In3Ba7O2 (Cmmm, no. 65) by r2SCAN → elastic constant (C44) 19.6 GPa, elastic constant (C55) 20.4 GPa, elastic constant (C66) 18.8 GPa